First-principles data

formula; symmetry; functional; total spin moment [μB/formula unit]
Co2Pt3Ni4; C2/m; DFT-r2SCAN; 8.31